When a 2D sheet of monoclinic BiTeSe4 [P2/m] (N = 4 layers) is calculated with r2SCAN+D3(BJ), the work function is 5.82 eV.